When the H_{i} defect in magnesium cadmium sulfide (MgCd2S3) (Imm2) is calculated with HSE06 hybrid DFT, the transition level above valence band (+1/-1) is 2.29 eV and the transition level below conduction band (+1/-1) is 0.49 eV. We ran HSE06 hybrid DFT on the Si_{Al} defect in dysprosium aluminum chloride (DyAl3Cl12) (P3_112) (6c position, (x, y, z) = (0.03, 0.44, 0.27)) (remark: further charges may be stable; 4f levels left out) and found that its transition level above valence band (+1/-1) is 3.93 eV and its transition level below conduction band (+1/-1) is 1.77 eV.